Calculated properties

TiNb6Mn2 (space group No. 12) | r²SCAN | n(Ti 3d) per atom summed over filled states: 2.8 | centroid of the occupied Ti 3d PDOS (EF = 0): -1.54 eV | n(Nb 4d) per atom summed over filled states: 4.3 | centroid of the occupied Nb 4d PDOS (EF = 0): -1.86 eV | n(Mn 3d) per atom summed over filled states: 5.6 | centroid of the occupied Mn 3d PDOS (EF = 0): -2.43 eV
BaCaInN (space group Cmcm) | r²SCAN+rVV10 | n(N 2p) per atom summed over filled states: 4.8 | centroid of the occupied N 2p PDOS (EF = 0): -1.16 eV
La3Cu2Au4 (space group C2/m) | r²SCAN | n(La 5d) per atom summed over filled states: 2.2 | centroid of the occupied La 5d PDOS (EF = 0): -2.62 eV | n(La 4f) per atom summed over filled states: 0.2 | centroid of the occupied La 4f PDOS (EF = 0): -2.26 eV | n(Cu 3d) per atom summed over filled states: 9.7 | centroid of the occupied Cu 3d PDOS (EF = 0): -2.74 eV
InAsTe3 (space group No. 11) | r²SCAN+rVV10 | n(In 5s) per atom summed over filled states: 1.1 | centroid of the occupied In 5s PDOS (EF = 0): -5.72 eV | n(In 5p) per atom summed over filled states: 1.8 | centroid of the occupied In 5p PDOS (EF = 0): -4.81 eV | n(As 4s) per atom summed over filled states: 1.9 | centroid of the occupied As 4s PDOS (EF = 0): -10.57 eV